Calculated properties

Q: What does r²SCAN give for YTiO3Cl (space group P4/nmm)?
A: The unit cell volume (Z = 2) is 167.8 Å³ and the volume per atom is 13.98 Å³.

Q: What does r²SCAN give for CuAlO2 (space group Pna21)?
A: The unit cell volume is 175.7 Å³ and the number of formula units Z is 4.

Task: estimate the r2SCAN+D4 result for cubic PbF₂ (space group Fm3̄m).
Answer: unit cell volume (12 atoms) 210.1 Å³

Task: estimate the GGA-PBEsol result for hexagonal RuMo (space group P6̄m2).
Answer: unit cell volume (Z = 1) 28.62 Å³ and volume per atom 14.31 Å³

Q: What does vdW-DF give for rutile-type WO₂?
A: The unit cell volume is 69.38 Å³ and the number of atoms in the cell is 6.

Q: What does MACE-MPA-0 (machine-learned potential) give for monoclinic ScCdS₂Cl (space group P2/m)?
A: The unit cell volume is 123.0 Å³ and the number of atoms in the cell is 5.

Task: estimate the r2SCANh result for orthorhombic AlMnSiO₅ (space group Pnnm).
Answer: unit cell volume 364.5 Å³, number of atoms in the cell 32 and volume per atom 11.39 Å³

Q: What does LDA give for cubic Hg₄TeS₃ (space group P4̄3m)?
A: The unit cell volume (8 atoms) is 213.5 Å³.